Computed values

compound	symmetry	method	remark	result
SrTiGe2O7	C2	r2SCAN	signs depend on the cell's orientation	piezoelectric strain constant d14 5.6 pC/N; piezoelectric strain constant d16 5.8 pC/N; piezoelectric strain constant d21 1.1 pC/N; piezoelectric strain constant d22 -4.3 pC/N; piezoelectric strain constant d23 -2.8 pC/N; piezoelectric strain constant d25 0.7 pC/N
BGeLiO4	I-4, no. 82	r2SCAN	signs depend on the cell's orientation	piezoelectric strain constant d14 -3.1 pC/N; piezoelectric strain constant d15 2.2 pC/N; piezoelectric strain constant d31 1.1 pC/N; piezoelectric strain constant d36 -9.1 pC/N
In2Te2S	Imm2	r²SCAN+rVV10 and r²SCAN	signs depend on the cell's orientation	piezoelectric strain constant d15 -2.7 pC/N; piezoelectric strain constant d24 25.5 pC/N; piezoelectric strain constant d31 -1.4 pC/N; piezoelectric strain constant d32 1.0 pC/N; piezoelectric strain constant d33 4.7 pC/N
ordered Ba2Ge0.5Si0.5S4	Pmc21, no. 26	r²SCAN+rVV10 and r²SCAN	signs depend on the cell's orientation	piezoelectric strain constant d15 -0.3 pC/N; piezoelectric strain constant d24 4.5 pC/N; piezoelectric strain constant d31 0.1 pC/N; piezoelectric strain constant d32 -1.5 pC/N; piezoelectric strain constant d33 1.0 pC/N
Bi4HfNi4Zr2	I-42m, no. 121	r2SCAN	signs depend on the cell's orientation	piezoelectric strain constant d14 -2.6 pC/N; piezoelectric strain constant d36 -2.1 pC/N
B24CMg2	P-4n2, no. 118	r2SCAN	signs depend on the cell's orientation	piezoelectric strain constant d15 -3.2 pC/N; piezoelectric strain constant d31 -1.1 pC/N
Cd2SeTe2Zn	Cmc21, no. 36	r²SCAN+rVV10 and r²SCAN	signs depend on the cell's orientation	piezoelectric strain constant d15 5.5 pC/N; piezoelectric strain constant d24 5.6 pC/N; piezoelectric strain constant d31 1.7 pC/N; piezoelectric strain constant d32 1.9 pC/N; piezoelectric strain constant d33 -3.3 pC/N
BaP2Si	I-42d, no. 122	r²SCAN+rVV10 and r²SCAN	signs depend on the cell's orientation	piezoelectric strain constant d14 5.1 pC/N; piezoelectric strain constant d36 17.5 pC/N
CaAg2SiSe4	I222	r²SCAN+rVV10 and r²SCAN	signs depend on the cell's orientation	piezoelectric strain constant d14 54.4 pC/N; piezoelectric strain constant d25 13.7 pC/N; piezoelectric strain constant d36 48.0 pC/N
BaMnO8S2	P321, no. 150	r²SCAN+U and HSE06	signs depend on the cell's orientation	piezoelectric strain constant d11 -2.1 pC/N; piezoelectric strain constant d14 -2.1 pC/N
ordered Mg0.5Cd0.5Te	I-42d, no. 122	r²SCAN+rVV10 and r²SCAN	signs depend on the cell's orientation	piezoelectric strain constant d14 6.6 pC/N; piezoelectric strain constant d36 6.1 pC/N
MgHgSe2	Pna21	r²SCAN+rVV10 and r²SCAN	signs depend on the cell's orientation	piezoelectric strain constant d15 -18.7 pC/N; piezoelectric strain constant d24 -16.3 pC/N; piezoelectric strain constant d31 -5.1 pC/N; piezoelectric strain constant d32 -4.1 pC/N; piezoelectric strain constant d33 8.1 pC/N
BiCa4OP	I4mm, no. 107	r2SCAN	signs depend on the cell's orientation	piezoelectric strain constant d15 -2.2 pC/N; piezoelectric strain constant d31 -1.5 pC/N; piezoelectric strain constant d33 6.7 pC/N
CdGaPS	R3m, no. 160	r2SCAN	signs depend on the cell's orientation	piezoelectric strain constant d15 -2.1 pC/N; piezoelectric strain constant d22 -0.3 pC/N; piezoelectric strain constant d31 -0.9 pC/N; piezoelectric strain constant d33 1.6 pC/N
hexagonal CrSi2	-	r2SCAN	signs depend on the cell's orientation	piezoelectric strain constant d14 -1.6 pC/N
BiInO3	Pna21, no. 33	r2SCAN	signs depend on the cell's orientation	piezoelectric strain constant d15 2.0 pC/N; piezoelectric strain constant d24 -10.0 pC/N; piezoelectric strain constant d31 -14.9 pC/N; piezoelectric strain constant d32 -0.6 pC/N; piezoelectric strain constant d33 38.2 pC/N
chlorosodalite (Al3ClNa4O12Si3)	-	r2SCAN	signs depend on the cell's orientation	piezoelectric strain constant d14 6.8 pC/N
Ca2LaO6Ta	Pc, no. 7	r2SCAN	signs depend on the cell's orientation	piezoelectric strain constant d11 2.8 pC/N; piezoelectric strain constant d12 -3.9 pC/N; piezoelectric strain constant d13 -0.1 pC/N; piezoelectric strain constant d15 -2.3 pC/N; piezoelectric strain constant d24 -2.1 pC/N; piezoelectric strain constant d26 -1.2 pC/N
Sr2Ag2TeSeF2	P4mm	r2SCAN	signs depend on the cell's orientation	piezoelectric strain constant d15 -0.8 pC/N; piezoelectric strain constant d31 -0.6 pC/N; piezoelectric strain constant d33 1.3 pC/N
Er4FNa5O16Si4	I-4, no. 82	r2SCAN	signs depend on the cell's orientation	piezoelectric strain constant d14 -1.1 pC/N; piezoelectric strain constant d15 -0.2 pC/N; piezoelectric strain constant d31 -3.3 pC/N; piezoelectric strain constant d36 -2.6 pC/N
CdGe2Na2S6	Cc, no. 9	r2SCAN	signs depend on the cell's orientation	piezoelectric strain constant d11 4.3 pC/N; piezoelectric strain constant d12 -4.2 pC/N; piezoelectric strain constant d13 3.5 pC/N; piezoelectric strain constant d15 5.5 pC/N; piezoelectric strain constant d24 4.8 pC/N; piezoelectric strain constant d26 -10.0 pC/N
Li3VO4·8H2O	P1	r²SCAN+rVV10 and r²SCAN	signs depend on the cell's orientation	piezoelectric strain constant d21 -0.8 pC/N; piezoelectric strain constant d22 -0.6 pC/N; piezoelectric strain constant d23 -0.5 pC/N; piezoelectric strain constant d24 1.0 pC/N; piezoelectric strain constant d25 -2.1 pC/N; piezoelectric strain constant d26 4.2 pC/N
TlVO2(SO4)·3H2O	P21, no. 4	r2SCAN	signs depend on the cell's orientation	piezoelectric strain constant d14 1.3 pC/N; piezoelectric strain constant d16 -9.8 pC/N; piezoelectric strain constant d21 0.5 pC/N; piezoelectric strain constant d22 -4.6 pC/N; piezoelectric strain constant d23 -2.2 pC/N; piezoelectric strain constant d25 6.7 pC/N
CaO6SiTe	P312, no. 149	r2SCAN	signs depend on the cell's orientation	piezoelectric strain constant d14 -3.4 pC/N; piezoelectric strain constant d22 -1.3 pC/N